DFT results

MoGa2B (P2/c) | DFT-r2SCAN | average volume per atom: 14.6 Å^3/atom